DFT results

crystal	space group	functional	ρ$_{calc}$ [g cm⁻³]
Dy$_{3}$Fe$_{2}$Si$_{3}$	Cmcm	r2SCAN	7.59